LAK run on Hg3MgS2Se2 [Cmm2] finished: conventional cell volume = 450.3 Å³, number of formula units Z = 2, volume per atom = 28.15 Å³
SevenNet-0 (machine-learned potential) run on orthorhombic lithium superoxide [Pbca, no. 61] finished: conventional cell volume (24 atoms) = 247.0 Å³
DFT-r2SCAN run on tetragonal Sc4Co4Ge7 [I4/mmm, no. 139] finished: conventional cell volume = 905.4 Å³, number of atoms in the cell = 60
DFT-PBEsol run on Si2CGe [Cm] finished: conventional cell volume (Z = 6) = 360.2 Å³
DFT-r2SCAN run on Ni2CuTi5 [Imm2] finished: conventional cell volume (Z = 2) = 228.0 Å³
DFT-r2SCAN run on orthorhombic Na2OsF7 [Pnna, no. 52] finished: conventional cell volume (40 atoms) = 492.4 Å³
BLYP run on X2 phase YSO finished: conventional cell volume = 908.8 Å³, number of atoms in the cell = 64
DFT-PBEsol run on rhombohedral Ge3Pb6C [R3m, no. 160] finished: conventional cell volume (hexagonal axes) = 920.2 Å³, number of formula units Z = 3
r2SCAN+rVV10 run on monoclinic C19H12O2S2 [C2/c, no. 15] finished: conventional cell volume = 1403 Å³, number of atoms in the cell = 140
MACE-MPA-0 (machine-learned potential) run on tetragonal YCoFeGe2 [I-4m2, no. 119] finished: conventional cell volume = 159.9 Å³, number of atoms in the cell = 10, volume per atom = 15.99 Å³
PET-MAD-S 1.6 (machine-learned potential) run on tetragonal PbSi [I-4m2, no. 119] finished: conventional cell volume (Z = 2) = 98.00 Å³
r2SCAN+rVV10 run on BaSc2Se4 [Pnma] finished: conventional cell volume (28 atoms) = 718.5 Å³, volume per atom = 25.66 Å³
PET-OMat-S (machine-learned potential) run on orthorhombic Y2AlN3 [Immm, no. 71] finished: conventional cell volume (12 atoms) = 154.4 Å³
DFT-HSE06 run on BeHgZnS3 [Imm2] finished: conventional cell volume = 235.7 Å³, number of atoms in the cell = 12
DFT-HSE06 run on orthorhombic Fe3MnB2 [Fmm2, no. 42] finished: conventional cell volume (Z = 4) = 234.2 Å³
r2SCAN-L run on fcc chromium finished: conventional cell volume (4 atoms) = 46.32 Å³